Mg3Y3AgCuZn (space group P-6, hexagonal)
functional: PET-OMat-S (machine-learned potential)
unit cell volume (9 atoms): 203.3 Å³

Mg2Zn3Se3Te2 (space group R3m, rhombohedral)
functional: SevenNet-0 (machine-learned potential)
unit cell volume (hexagonal axes): 823.0 Å³
number of formula units Z: 3
volume per atom: 27.43 Å³

NbMoW10 (space group P-1, triclinic)
functional: HSE06
unit cell volume: 191.0 Å³
number of formula units Z: 1
volume per atom: 15.92 Å³

2H-BaMnO3 (space group P6_3/mmc, hexagonal)
functional: r2SCAN+U
unit cell volume (10 atoms): 137.0 Å³
volume per atom: 13.70 Å³

zero-dimensional perovskite Cs4PbBr6
functional: r²SCAN
unit cell volume (hexagonal axes, Z = 6): 2889 Å³
volume per atom: 43.77 Å³

CaHfSiO5 (space group C2/c)
functional: PBE
unit cell volume: 418.2 Å³
number of formula units Z: 4

Li3SrInTe4 (space group P-43m)
functional: r²SCAN
unit cell volume: 305.5 Å³
number of formula units Z: 1

K2Ba2AsP (space group P-4m2)
functional: mBEEF
unit cell volume (6 atoms): 231.1 Å³

Nb2H (space group C222, orthorhombic)
functional: PBEsol
unit cell volume: 76.30 Å³
number of formula units Z: 2
volume per atom: 12.72 Å³

KGeH3 (space group R3m, rhombohedral)
functional: LDA
unit cell volume (hexagonal axes, Z = 3): 217.4 Å³

MnSiSb2 (space group P3m1, trigonal)
functional: PET-OMat-S (machine-learned potential)
unit cell volume (4 atoms): 115.3 Å³

Fe2TiO6 (space group P312, trigonal)
functional: r2SCAN+U
unit cell volume (Z = 1): 89.28 Å³

Ca3Mg5Cu2P6 (space group P3m1)
functional: r2SCAN+rVV10
unit cell volume (16 atoms): 309.9 Å³

BaAg5 (space group F-43m, cubic)
functional: PBEsol
unit cell volume (Z = 4): 502.3 Å³

HfCo4Ge3 (space group I4/mmm)
functional: PBEsol
unit cell volume (16 atoms): 199.9 Å³

TiRu6P4 (space group P-6m2)
functional: r²SCAN
unit cell volume (11 atoms): 147.8 Å³
volume per atom: 13.44 Å³